Compound & Space group & Theory & Electron occupation of the 2p subshell per nitrogen atom & Mean energy of the filled nitrogen 2p states measured from the valence band edge [eV] & Electron occupation of the 3p subshell per chlorine atom & Mean energy of the filled chlorine 3p states measured from the valence band edge [eV] \\
\hline
CaSr$_{3}$N$_{2}$Cl$_{2}$ & Cm & DFT-r2SCAN & 4.9 & -0.37 & 5.8 & -4.82 \\